Calculated properties

Within r²SCAN, enargite-type copper selenophosphate is found to have a unit cell volume (16 atoms) of 325.8 Å³ and a volume per atom of 20.36 Å³.

Within Stillinger-Weber (force field), Cd5S2Se3 (R3m) is found to have a volume of the unit cell (hexagonal axes, 30 atoms) of 795.5 Å³ and a volume per atom of 26.52 Å³.

Within r²SCAN, NaCl-type ytterbium monotelluride is found to have a unit-cell volume of 247.0 Å³ and a number of formula units Z of 4.

Within SevenNet-l3i5+D3(BJ) (machine-learned potential), USbAsO6 (Cm) is found to have a cell volume V (18 atoms) of 253.4 Å³.

L11 CuNi was studied in MEAM (force field), where its unit cell volume (hexagonal axes, Z = 3) equals 68.07 Å³.

Within GGA-PBEsol, tetragonal barium lead selenide Ba₂PbSe₄ (I4/mmm, tetragonal) is found to have a cell volume V of 462.5 Å³ and a number of formula units Z of 2.

monoclinic calcium gold germanide Ca₃AuGe₃ (C2/m, monoclinic) was studied in r²SCAN, where its cell volume (28 atoms) equals 650.2 Å³ and its volume per atom equals 23.22 Å³.

Within PET-MAD-S 1.6 (machine-learned potential), monoclinic Ag₈In₂Sn intermetallic (C2/m, monoclinic) is found to have a unit cell volume of 414.3 Å³ and a number of atoms in the cell of 22.

Within r²SCAN+rVV10, Ca4Bi2Se (I-42d) is found to have a unit-cell volume of 829.9 Å³ and a number of formula units Z of 4.

Within DFT-LDA, tetragonal zinc tin oxide ZnSnO₂ (P4mm, tetragonal) is found to have a unit-cell volume of 64.23 Å³ and a number of formula units Z of 1.

Co9CuPd2 (Immm) was studied in HSE12s (remark: doubtful: the cell isn't fully relaxed), where its conventional cell volume (Z = 2) equals 323.4 Å³ and its volume per atom equals 13.47 Å³.

Within PET-OMat-S (machine-learned potential), orthorhombic ScFePd intermetallic (Imma, orthorhombic) is found to have a unit-cell volume of 191.7 Å³ and a number of atoms in the cell of 12.